triclinic AlF6Li2Na (P-1) by r²SCAN+rVV10 => mass density 3.07 g cm⁻³, energy above the convex hull of competing phases 13 meV per atom, crystal binding energy relative to isolated atoms 4.81 eV/atom
orthorhombic CuLaLi2 (Cmcm) by r²SCAN => mass density 4.08 g cm⁻³, energy above the convex hull of competing phases 81 meV per atom, crystal binding energy relative to isolated atoms 2.75 eV/atom, DOS at EF 0.54 per eV per atom
Sc3RhC4 (Immm) by r²SCAN+rVV10 => mass density 5.15 g cm⁻³, energy above the convex hull of competing phases 5 meV per atom, crystal binding energy relative to isolated atoms 6.79 eV/atom, DOS at EF 0.30 per eV per atom
hexagonal BeLiSb (P63mc) by GGA-PBE => mass density 4.50 g cm⁻³, energy above the convex hull of competing phases 38 meV per atom, crystal binding energy relative to isolated atoms 2.93 eV/atom
tetragonal InPt4SiTi (P4/mmm) by r²SCAN => mass density 14.37 g cm⁻³, crystal binding energy relative to isolated atoms 5.59 eV/atom, DOS at EF 0.52 per eV per atom
hexagonal BaNaP (P63/mmc) by r²SCAN+rVV10 => mass density 3.77 g cm⁻³, energy above the convex hull of competing phases 53 meV per atom, crystal binding energy relative to isolated atoms 3.24 eV/atom
tetragonal Cl2CuNa (I-42d) by GGA-PBE => mass density 2.66 g cm⁻³, crystal binding energy relative to isolated atoms 2.96 eV/atom
monoclinic CaF5Mn (C2/c) by r²SCAN+rVV10 => mass density 3.16 g cm⁻³, energy above the convex hull of competing phases 11 meV per atom, crystal binding energy relative to isolated atoms 4.91 eV/atom
TiVCrAl (F-43m) by r²SCAN+rVV10 => mass density 4.98 g cm⁻³, energy above the convex hull of competing phases -42 meV per atom, crystal binding energy relative to isolated atoms 4.60 eV/atom, DOS at EF 0.08 per eV per atom
K3AuSn4 (Pmmn) by r²SCAN => mass density 4.51 g cm⁻³, energy above the convex hull of competing phases -42 meV per atom, crystal binding energy relative to isolated atoms 2.76 eV/atom
monoclinic CrMoO4 (C2/m) by GGA-PBE => mass density 5.59 g cm⁻³, energy above the convex hull of competing phases 5 meV per atom, crystal binding energy relative to isolated atoms 5.79 eV/atom
hexagonal FePTa (P-62m) by r²SCAN => mass density 11.57 g cm⁻³, energy above the convex hull of competing phases 83 meV per atom, crystal binding energy relative to isolated atoms 5.98 eV/atom, DOS at EF 0.51 per eV per atom
trigonal Rh2Ru4Sb3Ti3 (P-3m1) by r²SCAN => mass density 9.90 g cm⁻³, crystal binding energy relative to isolated atoms 5.31 eV/atom, DOS at EF 0.38 per eV per atom
(NO2)ClF6 (Cmmm) by r²SCAN+rVV10 => mass density 2.69 g cm⁻³, energy above the convex hull of competing phases 44 meV per atom, crystal binding energy relative to isolated atoms 2.31 eV/atom
orthorhombic B2NbNi2Re (Pmn21) by GGA-PBE => mass density 10.96 g cm⁻³, energy above the convex hull of competing phases 30 meV per atom, crystal binding energy relative to isolated atoms 6.58 eV/atom, DOS at EF 0.63 per eV per atom
cubic F6PdTi (Fm-3m) by r²SCAN => mass density 3.42 g cm⁻³, crystal binding energy relative to isolated atoms 4.57 eV/atom
monoclinic Au2P2Rb2Se6 (C2/m) by optB86b-vdW => mass density 5.47 g cm⁻³, energy above the convex hull of competing phases -22 meV per atom
orthorhombic Fe2LiO6Sb (Pmn21) by r²SCAN+U => mass density 5.21 g cm⁻³, energy above the convex hull of competing phases 11 meV per atom
tetragonal CaCl4Cr (I4/mcm) by r²SCAN+U+rVV10 => mass density 2.77 g cm⁻³, energy above the convex hull of competing phases 32 meV per atom
monoclinic I6Li3Lu (C2) by r²SCAN+rVV10 => mass density 4.92 g cm⁻³, energy above the convex hull of competing phases 2 meV per atom, crystal binding energy relative to isolated atoms 3.25 eV/atom
tetragonal Cl4CuSb (I41/a) by r²SCAN => mass density 4.02 g cm⁻³, crystal binding energy relative to isolated atoms 2.73 eV/atom
monoclinic CaEu4N3 (C2/m) by r²SCAN => mass density 6.66 g cm⁻³, energy above the convex hull of competing phases 34 meV per atom, crystal binding energy relative to isolated atoms 4.10 eV/atom, DOS at EF 1.16 per eV per atom
cubic MnRh2Zn (Fm-3m) by r²SCAN => mass density 10.01 g cm⁻³, energy above the convex hull of competing phases -25 meV per atom, crystal binding energy relative to isolated atoms 4.36 eV/atom, DOS at EF 0.60 per eV per atom
orthorhombic Ga4Hf5Pb (Pmmn) by r²SCAN => mass density 11.71 g cm⁻³, energy above the convex hull of competing phases 67 meV per atom, crystal binding energy relative to isolated atoms 5.05 eV/atom, DOS at EF 0.54 per eV per atom
Li2ZnO2 (P-4m2) by r²SCAN => mass density 3.93 g cm⁻³, energy above the convex hull of competing phases 90 meV per atom, crystal binding energy relative to isolated atoms 3.84 eV/atom
NbPd2 (Immm) by r²SCAN => mass density 10.87 g cm⁻³, energy above the convex hull of competing phases -34 meV per atom, crystal binding energy relative to isolated atoms 5.31 eV/atom, DOS at EF 0.58 per eV per atom
hexagonal F3NiTl (P63/mmc) by r²SCAN => mass density 7.54 g cm⁻³, energy above the convex hull of competing phases -8 meV per atom, crystal binding energy relative to isolated atoms 4.02 eV/atom
hexagonal Cl3CsNb (P-6m2) by r²SCAN+rVV10 => mass density 4.06 g cm⁻³, energy above the convex hull of competing phases 104 meV per atom, crystal binding energy relative to isolated atoms 4.08 eV/atom
corundum-type Mg4O9Ta2 by r²SCAN => mass density 6.20 g cm⁻³, energy above the convex hull of competing phases -24 meV per atom, crystal binding energy relative to isolated atoms 6.32 eV/atom
Cu4Mn3O8 (P2/m) by GGA-PBEsol => mass density 5.16 g cm⁻³, DOS at EF 0.49 per eV per atom
orthorhombic BiNi (Ibam) by r²SCAN+rVV10 => mass density 10.08 g cm⁻³, energy above the convex hull of competing phases 61 meV per atom, crystal binding energy relative to isolated atoms 3.67 eV/atom, DOS at EF 0.64 per eV per atom
geversite (PtSb2) by r²SCAN => mass density 10.59 g cm⁻³, energy above the convex hull of competing phases -183 meV per atom, crystal binding energy relative to isolated atoms 4.12 eV/atom, DOS at EF 0.05 per eV per atom; vs experimental value: density = 10.964 g/cm³ (300 K)